DFT results

crystal; symmetry; case; functional; remark; result
NbO6SbSr; Cm, no. 8; -; optB86b-vdW; doubtful; direction-averaged hole mass m_h (harmonic mean) 3.692 m₀
NbPdZr2; P4/mmm, no. 123; -; r2SCAN; -; average volume per atom 19 Å^3/atom
MnRh9V2; P4/mmm, no. 123; -; r2SCAN; -; "vanadium 3d density of states at the Fermi energy per eV per vanadium atom 0.72; manganese 3d density of states at the Fermi energy per eV per manganese atom 0.43; rhodium 4d density of states at the Fermi energy per eV per rhodium atom 0.68"
AsO4Sm; I4_1/amd, no. 141; electrons; HSE06; -; "maximum PF/τ at 300 K 2.8 ×10¹⁰ W/(m K² s); maximum PF/τ at 600 K 7.6 ×10¹⁰ W/(m K² s); maximum PF/τ at 900 K 15 ×10¹⁰ W/(m K² s)"
EuB2O4Cl; P-1; -; r2SCAN; -; "magnetic moment on the europium atom 6.01 μ_B; magnetic moment on the chlorine atom -0.11 μ_B"
Br2FrNa2ORb; I4mm, no. 107; -; r2SCAN; -; "mean high-frequency relative permittivity 2.915; directionally averaged long-wavelength refractive index 1.707"
Ag2F8InNa; I422, no. 97; -; r2SCAN; -; average volume per atom 13 Å^3/atom
PtS4Sn; P2/m, no. 10; -; r²SCAN + spin-orbit coupling; The undoped crystal's own electrons and holes change the coefficient by 10 μV/K or more up to 10¹⁸ per cm³ at 900 K, and the second set's often at heavier doping and lower temperature too. Those values hang on the gap, and on giving electrons and holes the same relaxation time. r2SCAN usually makes a gap too narrow. HSE06 gives these bands a gap of 1.82 eV; "undoped thermopower at 600 K with ∇T along the direction of best electrical conduction 242 uV/K; undoped thermopower at 900 K with ∇T along the direction of best electrical conduction 90 uV/K; S (undoped, second-best conducting axis, 600 K) -468 uV/K; S (undoped, second-best conducting axis, 900 K) -188 uV/K; thermopower S at 600 K (undoped, direction of third-highest electrical conductivity) -786 uV/K; thermopower S at 900 K (undoped, direction of third-highest electrical conductivity) -533 uV/K"
RbB2NbO6; R-3; -; N12; -; "elastic constant C33 27.14 GPa; elastic constant C44 9.76 GPa; ν (Hill average) 0.249; longitudinal sound velocity v_l (polycrystalline) 4.925 km/s; isotropic aggregate V_S 2.846 km/s; Debye temperature derived from elastic moduli 397.2 K"
C13H15N3O2S; P-1, no. 2; -; r²SCAN+rVV10 shifted to the HSE06 gap; -; "refractive index n at 36° from [010] (λ = 589 nm) 1.58; n at 589 nm along the indicatrix axis 25° from the crystallographic c axis 1.75; index of refraction at 27° to the a-axis for a wavelength of 589 nm 1.87"
MgMn3Se4; Pmn21; -; r²SCAN+rVV10; -; "energy above hull (E_hull) 32 meV/atom; E_coh 3.91 eV/atom; theoretical density 4.18 g/cm3"
CN3S4Sc8; R-3m, no. 166; -; r2SCAN; -; mean ε2 over 800–2500 nm (interband only, no Drude term) 1.2
Ge2LaNi9; I4_1/amd, no. 141; -; r2SCAN; -; DOS at E_F 0.58 per eV per atom
ZrSi2-type HfSi2; -; -; r2SCAN; metallic, and in good metals electrons carry most of the heat; "Wiedemann–Franz estimate of κ_e at T = 300 K 44 W/m·K; B/G ratio 1.34; compressional wave velocity 5.81 km/s; v_t 3.56 km/s; average sound speed v_avg 3.93 km/s; Debye temperature θ_D 462 K; minimum lattice thermal conductivity κ_min 1.1 W/m·K"
FO4SeY; C2/m, no. 12; -; HSE06; -; "calculated smallest direct band-gap energy E_g,dir 6.44 eV; calculated electronic band gap E_g with SOC included 6.42 eV"
GaRuO4; P21/c; O 1s core level, reference: IrO2, in space group 136; r2SCAN; -; ΔBE (initial-state contribution) -2.00 eV